Computed values

According to r2SCAN+U, LiCoPO4 [No. 122] has a density of 4.17 g/cm³ and an energy above competing phases of 85 meV/atom.

At the CHGNet 0.3.0 (machine-learned potential) level, a two-dimensional crystal of WMoTe2S2 shows an energy of mixing from WMoS4 and WMoTe4 as such sheets of 28.02 meV/atom.

At the r2SCAN+D4 level, HfGeTe4 [Cmc21] shows a formation energy of -0.53 eV per atom.

According to r2SCAN+rVV10, calcite-type ScBO3 [R-3c] (remark: without LO-TO splitting) has a highest zone-center phonon of 1238 cm⁻¹.